ThCr2Si2-type Co2PrSi2 by r²SCAN => plasma energy ħω_p 3.79 eV, rms Fermi velocity ⟨v_F²⟩^(1/2) 4.19 ×10⁵ m/s, figure of merit ρ0λ 15.0 ×10⁻¹⁶ Ω m², minimum plasma frequency 3.38 eV, largest principal value of ωp 4.49 eV, product of resistivity and electron mean free path along the most favourable axis 11.5 ×10⁻¹⁶ Ω m²
CaO4Sc2 (Cmcm, no. 63) by r²SCAN => stiffness coefficient c44 104 GPa, stiffness coefficient c55 58.4 GPa, stiffness coefficient c66 90.3 GPa
CaPd3Si2 (Imma, no. 74) by r²SCAN => reflectance trough wavelength 620 nm, reflectance at the dip minimum 39 %
YMgPtCu (F-43m) by r²SCAN => electron occupation of the 4d subshell per yttrium atom 2.5, Y 4d-band center vs. EF (occupied states) -2.63 eV, electron occupation of the 5d subshell per platinum atom 9.2, Pt 5d-band center vs. EF (occupied states) -3.35 eV, electron occupation of the 3d subshell per copper atom 9.8, Cu 3d-band center vs. EF (occupied states) -3.01 eV
AsSbSr3 (P2_1/c, no. 14) by r2SCAN+rVV10 => magnitude of the As quadrupole coupling constant 39.5 MHz, As NQR frequency ν_NQR (highest line) 21.6 MHz
BrCl3CsMgRb (I4mm, no. 107), (001)-plane biaxial strain: +3% by HSE06 => lowest q = 0 optical phonon frequency ν_opt (minus sign if imaginary) 43.36 1/cm
Ba3HfO15Ta4 (P4/mbm, no. 127) by r2SCAN+rVV10 => magnetic moment 0.00 μ_B/atom
BeCd3Mg2Se6 (P3m1, no. 156) by r²SCAN => formation energy per atom -0.96 eV/atom
Ge2IrSc3Zn3 (P-62m, no. 189) by r²SCAN => superconducting gap Δ 0.10 meV, London penetration length 76 nm, coherence length in the superconducting state 510 nm, electronic heat capacity coefficient renormalised by electron-phonon coupling 15 mJ/(K² mol of formula units), total density of states at EF (spin up + spin down) 0.49 per eV per atom, free-carrier plasma frequency 3.2 eV
Cd4Se3S (Pmn21) by r2SCAN+rVV10 => formation energy per atom -0.74 eV/atom
Sb2Se2Te (R-3m, no. 166), electrons by r2SCAN + spin-orbit coupling (remark: The undoped crystal's own electrons and holes change the coefficient by 10 μV/K or more up to 10¹⁸ per cm³ at 600 K and up to 10¹⁹ at 900 K, and the second set's often at heavier doping and lower temperature too. Those values hang on the gap, and on giving electrons and holes the same relaxation time. r2SCAN usually makes a gap too narrow. HSE06 gives these bands a gap of 0.50 eV) => S (900 K, doping 1e+19 cm⁻³) -187 uV/K, S (900 K, doping 1e+20 cm⁻³) -234 uV/K, S (900 K, doping 1e+21 cm⁻³) -119 uV/K
Sc2ZnIn2 (Amm2) by r²SCAN => DOS at the Fermi level 0.51 per eV per atom